Computed values

PBEsol+U predicts that cubic indium manganese zinc fluoride In2MnZnF6 (Fm-3m) has a volume of the unit cell (Z = 4) of 578.7 Å³ and a volume per atom of 14.47 Å³. PBEsol gives GaAlO3 (R32) a volume of the unit cell (hexagonal axes, 30 atoms) of 274.8 Å³ and a volume per atom of 9.160 Å³. r2SCAN predicts that orthorhombic lithium calcium yttrium sulfide LiCa2YS4 (Cmmm) has a volume of the unit cell of 353.6 Å³ and a number of formula units Z of 2. HSE06 predicts that triclinic bismuth tantalum oxide Bi4Ta2O11 (P-1) has a volume of the unit cell of 498.4 Å³ and a number of formula units Z of 2. rSCAN gives orthorhombic yttrium scandium aluminum nitride YSc2AlN4 (Cmmm) a volume of the unit cell of 182.5 Å³ and a number of formula units Z of 2. r2SCAN predicts that trigonal niobium bismuth nitride Nb2Bi2N (P-3m1) has a volume of the unit cell of 106.1 Å³ and a number of atoms in the cell of 5. LDA predicts that monoclinic Sn4SSeTe2 (Pm) has a volume of the unit cell of 218.6 Å³, a number of formula units Z of 1 and a volume per atom of 27.33 Å³. r²SCAN+U+rVV10 gives eskolaite (chromium(III) oxide) a volume of the unit cell (hexagonal axes, 30 atoms) of 289.2 Å³ and a volume per atom of 9.640 Å³. r²SCAN+rVV10 gives monoclinic AuCu2AgDy4Sr4Te6Se6 (Pm) a volume of the unit cell of 653.8 Å³ and a number of atoms in the cell of 24. r²SCAN+rVV10 predicts that rhombohedral bismuth aluminum selenide BiAlSe3 (R3m) has a volume of the unit cell (hexagonal axes) of 375.1 Å³, a number of formula units Z of 3 and a volume per atom of 25.01 Å³. r²SCAN+U gives NiF3 (P2/m) a volume of the unit cell (Z = 3) of 163.8 Å³ and a volume per atom of 13.65 Å³. rev-vdW-DF2 predicts that MoSi2-type AlAu2 has a volume of the unit cell (Z = 2) of 99.41 Å³. PET-OMAD-S (machine-learned potential) gives monoclinic strontium magnesium tin selenide SrMgSn2Se4 (P2/m) a volume of the unit cell (Z = 1) of 209.2 Å³ and a volume per atom of 26.14 Å³. PET-OMAD-S (machine-learned potential) predicts that trigonal AlIn5N4P2 (P3m1) has a volume of the unit cell of 209.5 Å³, a number of formula units Z of 1 and a volume per atom of 17.46 Å³. r²SCAN+rVV10 gives Rb2Ga2Se3 (C2/m) a volume of the unit cell (28 atoms) of 824.3 Å³ and a volume per atom of 29.44 Å³. PET-OMAD-S (machine-learned potential) gives orthorhombic Ga2AsCl (Pmn21) a volume of the unit cell (Z = 2) of 167.9 Å³ and a volume per atom of 20.98 Å³. r2SCAN gives Nb2MnSi2 (C2/m) a volume of the unit cell of 294.2 Å³ and a number of atoms in the cell of 20. r2SCAN predicts that Ac6P5 (C2/m) has a volume of the unit cell (Z = 2) of 737.9 Å³. r²SCAN+rVV10 gives monoclinic cobalt iridium sulfide CoIr2S5 (C2/c) a volume of the unit cell (Z = 4) of 508.8 Å³. r2SCAN predicts that orthorhombic yttrium scandium selenide YSc2Se3 (Immm) has a volume of the unit cell (Z = 2) of 259.1 Å³. PBEsol gives rhombohedral copper germanide Cu5Ge2 (R-3m) a volume of the unit cell (hexagonal axes) of 280.2 Å³ and a number of formula units Z of 3. r²SCANh gives rhombohedral cesium rubidium sodium antimonide CsRb2Na3Sb2 (R-3m) a volume of the unit cell (hexagonal axes) of 1040 Å³, a number of formula units Z of 3 and a volume per atom of 43.35 Å³. BEEF-vdW predicts that CoPtSi4 (P4/mmm) has a volume of the unit cell of 86.84 Å³ and a number of atoms in the cell of 6. LAK gives orthorhombic KV2O13I3 (Ima2) a volume of the unit cell (76 atoms) of 1185 Å³.